DFT results

| Formula | Symmetry | Theory | Result |
|---|---|---|---|
| NbBiSbSe6 | P21/m | r²SCAN+rVV10 | unit cell volume 516.6 Å³; number of formula units Z 2 |
| niobium oxytrichloride | P42/mnm | r²SCAN+D3(BJ) | unit cell volume (20 atoms) 452.5 Å³ |
| GeBiSbSe4 | I-4m2 | DFT (LDA) | unit cell volume (14 atoms) 359.2 Å³; volume per atom 25.66 Å³ |
| TaZrHfN3 | P-3m1 | PET-OMat-S (machine-learned potential) | unit cell volume (12 atoms) 138.0 Å³ |
| Al2Ga2Mg7 | C2/m | DFT (r2SCAN) | unit cell volume 444.8 Å³; number of atoms in the cell 22 |
| B4 magnesium sulfide | - | PET-OMat-S (machine-learned potential) | unit cell volume (Z = 2) 92.31 Å³ |
| Al2BeGeN4 | I-42m | DFT (r2SCAN) | unit cell volume 157.8 Å³; number of formula units Z 2; volume per atom 9.860 Å³ |
| AgRb2SbCl6 | Fm-3m | DFT (PBEsol) | unit cell volume 1159 Å³; number of atoms in the cell 40 |
| NaY3Si4 | Pmmn | DFT (r2SCAN) | unit cell volume (Z = 2) 354.1 Å³ |
| ZnZr2Mg | P4mm | DFT (r2SCAN) | unit cell volume 82.08 Å³; number of atoms in the cell 4 |
| Na3Bi | Fm-3m | r²SCAN+rVV10 | unit cell volume (Z = 4) 432.8 Å³ |
| MoTaCr2C4 | P2/m | DFT (r2SCAN) | unit cell volume 79.47 Å³; number of atoms in the cell 8 |
| HfIr3 | Pm-3m | HISS | unit cell volume (Z = 1) 60.20 Å³; volume per atom 15.05 Å³ |
| WRh | P4/mmm | DFT (r2SCAN) | unit cell volume (Z = 1) 29.24 Å³; volume per atom 14.62 Å³ |
| YSeI | Pmmn | HSE06+D3 | unit cell volume 217.9 Å³; number of atoms in the cell 6 |
| InPt2Sc | Cmcm | DFT (PBEsol) | unit cell volume 273.8 Å³; number of formula units Z 4 |